When intermetallic RhCuAl₃ in I4mm is calculated with PBEsol+DMFT, the γel is 3.930 mJ/(mol K²).